Ti9InGa2 (space group P4/mmm, tetragonal); r2SCAN; quadrupole coupling size (Ga): 3.26 MHz; highest NQR line (Ga): 1.63 MHz
C20H20CuN10O8 (space group P-1); r2SCAN+rVV10; effective density of valence states at 300 K: 9.3e+20 per cm³; distance to the next valence band of its spin: 0.00 eV; distance to the valence top of the other spin: 0.00 eV
BiCoSbO6 (space group P42nm, tetragonal), for T = 300 K; r2SCAN+U; lattice thermal conductivity: 14 W/(m K); isotopically pure lattice thermal conductivity: 14 W/(m K); lattice thermal conductivity in 100 nm grains: 7.8 W/(m K); lattice thermal diffusivity: 5.3 mm²/s; isochoric heat capacity: 2.65 MJ/(m³ K); heat capacity weighted anharmonic linewidth percent of frequency: 1.1
Ca6N2Te3 (space group R-3c, rhombohedral); r2SCAN+rVV10; electron mass (in the ab plane): 1.7 m_e; electron mass (along c): 0.78 m_e